Simulation summary

IrRuBaGe₂ (I-4m2, no. 119) by PBEsol+DMFT => Sommerfeld coefficient γ 4.720 mJ/(mol K²)
FeNi₂Se₄ (C2/m, no. 12) by DFT-r2SCAN => energy above the convex hull 48 meV per atom, cohesive energy of the solid 3.78 eV per atom, electronic DOS g(EF) 0.44 per eV per atom, Sommerfeld parameter γ from the bare DOS at EF 7.28 mJ/(mol K²), D_calc 6.50 g/cm3
Ni₄Cr₃V₉ (P-42m, no. 111), double counting: fixed, bands: pbesol, kelvin: 600 by PBEsol+DMFT at 600 K with a fixed double counting => spectral weight on magnetic ions normalised to the total at the poorer edge of the DMFT energy gap, assigned 0 if there is no gap or a broad band sets it 0.00 %, electronic heat capacity coefficient by DMFT 126 mJ/(mol K²)
FeLa₃C₄ (C2/m, no. 12) by DFT-r2SCAN => energy above the convex hull 38 meV per atom, cohesive energy of the solid 6.10 eV per atom, electronic DOS g(EF) 0.36 per eV per atom, Sommerfeld parameter γ from the bare DOS at EF 6.72 mJ/(mol K²), D_calc 6.25 g/cm3
Mo₃KSe₃ (P6₃/m, no. 176) by DFT-r2SCAN => energy above the convex hull 0.0 meV per atom, cohesive energy of the solid 4.46 eV per atom, electronic DOS g(EF) 0.01 per eV per atom, Sommerfeld parameter γ from the bare DOS at EF 0.14 mJ/(mol K²), D_calc 5.71 g/cm3
yttrium aluminum garnet (Al₅Y₃O₁₂) by DFT-r2SCAN => phonon entropy Sph(50 K) 8 J/(mol K), phonon entropy Sph(100 K) 46 J/(mol K), phonon entropy Sph(200 K) 164 J/(mol K), phonon entropy Sph(298 K) 284 J/(mol K), phonon entropy Sph(600 K) 568 J/(mol K), phonon entropy Sph(1000 K) 806 J/(mol K)
Sm2MgGe2 (P4/mbm) by DFT-r2SCAN => electronic DOS g(EF) 0.30 per eV per atom, Sommerfeld parameter γ from the bare DOS at EF 3.50 mJ/(mol K²), D_calc 6.63 g/cm3
Ag₂Sc₃ (I4/mmm, no. 139) by DFT-r2SCAN => energy above the convex hull 19 meV per atom, cohesive energy of the solid 3.77 eV per atom, electronic DOS g(EF) 0.72 per eV per atom, Sommerfeld parameter γ from the bare DOS at EF 8.45 mJ/(mol K²), D_calc 5.55 g/cm3
CaNi3Al2 (P6/mmm) by DFT-r2SCAN => energy above the convex hull 22 meV per atom, cohesive energy of the solid 4.34 eV per atom, electronic DOS g(EF) 0.29 per eV per atom, Sommerfeld parameter γ from the bare DOS at EF 4.14 mJ/(mol K²), D_calc 5.02 g/cm3
Ga₅Rh₄Y₂ (Fmmm, no. 69) by DFT-r2SCAN => energy above the convex hull 93 meV per atom, cohesive energy of the solid 4.79 eV per atom, electronic DOS g(EF) 0.54 per eV per atom, Sommerfeld parameter γ from the bare DOS at EF 14.1 mJ/(mol K²), D_calc 7.96 g/cm3
Ru₂PrGe₂ (I4/mmm, no. 139) by DFT-r2SCAN => energy above the convex hull 0.0 meV per atom, electronic DOS g(EF) 0.41 per eV per atom, Sommerfeld parameter γ from the bare DOS at EF 4.80 mJ/(mol K²), D_calc 8.77 g/cm3
Ti2Ni2PtCuAl2 (P-4m2) by DFT-r2SCAN => energy above the convex hull 44 meV per atom, cohesive energy of the solid 5.09 eV per atom, electronic DOS g(EF) 0.57 per eV per atom, Sommerfeld parameter γ from the bare DOS at EF 10.72 mJ/(mol K²), D_calc 8.13 g/cm3, formation energy with SOC -0.656 eV per atom